Calculated properties

HoFeO3 (Pnma) / r2SCAN+U (remark: 4f moments left out) / total magnetic moment 0.00 μB/formula unit
Co2NiGe6 (Immm, no. 71) / r²SCAN / total magnetic moment 0.00 μB/formula unit
TiFeAs2 (P-3m1, no. 164) / r²SCAN / total magnetic moment 0.00 μB/formula unit
Ba2HfZrO6 (Fm-3m) / r2SCAN+U / total magnetic moment 0.00 μB/formula unit